Calculated properties

r2SCAN+rVV10 gives TlAg2AsSe4 (space group #23) an interband onset of 1.05 eV, a sunlight absorbed by an opaque piece of 68 %, a daylight through a 10 nm film of 49 %, a width of hyperbolic range of 0.00 eV and a mean interband ε2 from 800 to 2500 nm of 1.1.
r2SCAN+rVV10 gives BaZnAs (space group #12) an interband onset of 0.50 eV, a sunlight absorbed by an opaque piece of 64 %, a daylight through a 10 nm film of 39 %, a width of hyperbolic range of 0.00 eV and a mean interband ε2 from 800 to 2500 nm of 4.1.
DFT (r2SCAN) predicts that NaYNiH6 (space group #216) has an interband onset of 0.38 eV, a sunlight absorbed by an opaque piece of 68 %, a daylight through a 10 nm film of 65 % and a mean interband ε2 from 800 to 2500 nm of 7.8.
DFT (r2SCAN) predicts that CaMgSn (space group Pnma) has an interband onset of 0.87 eV, a sunlight absorbed by an opaque piece of 48 %, a daylight through a 10 nm film of 12 %, a width of hyperbolic range of 0.00 eV and a mean interband ε2 from 800 to 2500 nm of 3.3.